DFT-r2SCAN run on Na2HgF4 in I41/amd finished: formation enthalpy = -2.37 eV atom⁻¹